Calculated properties

WC run on Fe3PbSn2 (space group P6/mmm, #191) (remark: not the ground state) finished: unit cell volume = 109.5 Å³, number of formula units Z = 1
r2SCAN run on SmScSi (space group I4/mmm, #139) finished: unit cell volume = 285.4 Å³, number of formula units Z = 4
PBE+D3(BJ) run on MoSSe (space group P63mc, #186) finished: unit cell volume = 110.4 Å³, number of formula units Z = 2
r2SCAN+SOC run on Ca2CuAl3 (space group R-3m, #166) finished: unit cell volume (hexagonal axes) = 359.2 Å³, number of formula units Z = 3
PBEsol run on PdCo3GeSi3 (space group R3, #146) finished: unit cell volume (hexagonal axes) = 281.1 Å³, number of formula units Z = 3
r2SCAN run on L10 MnGa finished: unit cell volume (2 atoms) = 28.32 Å³, volume per atom = 14.16 Å³
r2SCAN+SOC run on TaNb2W3 (space group P4/mmm, #123) finished: unit cell volume (6 atoms) = 100.8 Å³, volume per atom = 16.80 Å³
r2SCAN+U run on Fe2TeO6 (space group P42/mnm) finished: unit cell volume (Z = 2) = 194.6 Å³
r2SCAN run on RbNaNb2S4 (space group P-3m1, #164) finished: unit cell volume = 156.2 Å³, number of formula units Z = 1, volume per atom = 19.53 Å³
SevenNet-l3i5 (machine-learned potential) run on LaYS2 (space group R-3m) finished: unit cell volume (hexagonal axes) = 279.1 Å³, number of atoms in the cell = 12
MACE-MPA-0 (machine-learned potential) run on SnGe2C (space group R3m, #160) finished: unit cell volume (hexagonal axes) = 234.3 Å³, number of formula units Z = 3
rev-vdW-DF2 run on MgGe2Sn3O6 (space group P4mm, #99) finished: unit cell volume = 200.9 Å³, number of atoms in the cell = 12
SevenNet-l3i5 (machine-learned potential) run on BaPdInAl2 (space group I4mm, #107) finished: unit cell volume (10 atoms) = 244.3 Å³
PET-MAD-S 1.6 (machine-learned potential) run on WTiO4 (space group Pmmm, #47) finished: unit cell volume (12 atoms) = 130.1 Å³
r2SCAN run on Sr4FeCo3N8 (space group Cm, #8) finished: unit cell volume (Z = 2) = 444.6 Å³, volume per atom = 13.89 Å³
PET-MAD (a learned potential that was trained on r2SCAN), at its own relaxed structure and not DFT's run on tetragonal SrC2 (space group I4/mmm) finished: unit cell volume = 114.7 Å³, number of formula units Z = 2, volume per atom = 19.11 Å³
PET-OMat-S (machine-learned potential) run on Cd2ZnC10N4O8H14Cl4 (space group P-1, #2) finished: unit cell volume (43 atoms) = 561.7 Å³, volume per atom = 13.06 Å³
PBEsol run on Li3InGa (space group R3m, #160) finished: unit cell volume (hexagonal axes) = 250.7 Å³, number of formula units Z = 3, volume per atom = 16.71 Å³
SevenNet-l3i5 (machine-learned potential) run on RbSr2TaO5 (space group Immm) finished: unit cell volume = 298.1 Å³, number of atoms in the cell = 18
r2SCAN run on CaPrAlO4 (space group I4mm, #107) finished: unit cell volume (Z = 2) = 166.0 Å³
HSE06+D3 run on InGaS3 (space group Cmc21) finished: unit cell volume = 430.0 Å³, number of atoms in the cell = 20
HSE06 run on La4Pt2Cu3Ag3 (space group Fmm2, #42) (remark: doubtful: it relaxed to a cell whose proportions differ from the given one's by over 8%) finished: unit cell volume (Z = 4) = 1111 Å³
LDA run on Sc2Au2CuAg (space group I4/mmm, #139) finished: unit cell volume (24 atoms) = 395.1 Å³, volume per atom = 16.46 Å³
LDA run on YCuC2 (space group Amm2, #38) finished: unit cell volume = 94.80 Å³, number of atoms in the cell = 8
r2SCAN run on molybdenum(IV) selenide (space group Pa-3, #205) finished: unit cell volume (12 atoms) = 250.0 Å³
PBEsol run on Cd6ZnTe7 (space group R3m, #160) finished: unit cell volume (hexagonal axes, 42 atoms) = 1404 Å³
PBEsol run on SnPN3 (space group Amm2) finished: unit cell volume = 137.6 Å³, number of formula units Z = 2
revTPSS run on red copper oxide (space group Pn-3m, #224) finished: unit cell volume = 78.03 Å³, number of formula units Z = 2
SevenNet-l3i5 (machine-learned potential) run on Ta2CrRu (space group Fm-3m, #225) finished: unit cell volume = 247.2 Å³, number of formula units Z = 4, volume per atom = 15.45 Å³
PBEsol run on CuPt-ordered In2SbAs (space group R3m) finished: unit cell volume (hexagonal axes, 12 atoms) = 376.9 Å³
r2SCANh run on Zn20BeS20 (space group P1, #1) finished: unit cell volume = 802.4 Å³, number of atoms in the cell = 41
PET-OMAD-S (machine-learned potential) run on Te3Se (space group Im-3m, #229) finished: unit cell volume = 229.4 Å³, number of atoms in the cell = 8